First-principles data

When the neutral point defect Au_Pd in ZnAuPdSc (No. 216) (32 atoms per supercell) is calculated with HSE, the density of states within about 0.4 eV of the Fermi level is 0.382 states/eV per atom.
We ran r²SCAN on Ni₉Nb₄Ti₂ (No. 2) and found that its density of states within about 0.4 eV of the Fermi level is 0.907 states/eV per atom and its energy relative to the Cm order is 0.437 meV/atom.
We ran HSE on Au₅Y (No. 216) and found that its density of states within about 0.4 eV of the Fermi level is 0.446 states/eV per atom.
When the point defect Li_Si in Nb₃Si₂ (No. 127) (doped with 6.25% lithium) is calculated with r2SCAN+SOC, the density of states within about 0.4 eV of the Fermi level is 0.493 states/eV per atom.
When Mn₃NbTi₂ (No. 123) is calculated with GGA-PBEsol, the density of states within about 0.4 eV of the Fermi level is 0.959 states/eV per atom, the spin polarisation near the Fermi level is -2.20 % and the largest spin moment on one atom is 0.100 μB.
We ran rSCAN on MoZrSi (No. 62) and found that its density of states within about 0.4 eV of the Fermi level is 0.435 states/eV per atom.
We ran SOGGA on Al₂Pd₂Ti₃ (No. 166) and found that its density of states within about 0.4 eV of the Fermi level is 0.926 states/eV per atom, its spin polarisation near the Fermi level is 9.46 % and its largest spin moment on one atom is 0.868 μB.
We ran r2SCAN+rVV10 on Co₅Ru (No. 164) and found that its density of states within about 0.4 eV of the Fermi level is 0.859 states/eV per atom, its spin polarisation near the Fermi level is -51.82 % and its largest spin moment on one atom is 1.909 μB.
We ran GGA-PBEsol on Pt₇Hf (No. 69) and found that its density of states within about 0.4 eV of the Fermi level is 0.836 states/eV per atom.
We ran HSE on Nb₂ZrCaB₈ (No. 71) and found that its density of states within about 0.4 eV of the Fermi level is 0.137 states/eV per atom.
We ran r2SCAN+SOC on MgInZr8Au2 (I4/mmm) and found that its density of states within about 0.4 eV of the Fermi level is 0.782 states/eV per atom.
We ran WC on CuAgPdSe₄ (No. 74) and found that its density of states within about 0.4 eV of the Fermi level is 0.578 states/eV per atom.
When Y₂InSc₄As₇ (No. 166) (4.5 GPa) is calculated with r²SCAN, the density of states within about 0.4 eV of the Fermi level is 0.149 states/eV per atom.
We ran r2SCAN+rVV10 on PbSnPt₁₀ (No. 47) and found that its density of states within about 0.4 eV of the Fermi level is 0.779 states/eV per atom.
When a neutral Hf vacancy (site 2 of 2) in Hf2InN (R3m) (28-atom cell) is calculated with r2SCAN+D3(BJ)-ATM, the density of states within about 0.4 eV of the Fermi level is 0.339 states/eV per atom.
We ran HSE on SnIn (No. 59) and found that its density of states within about 0.4 eV of the Fermi level is 0.433 states/eV per atom.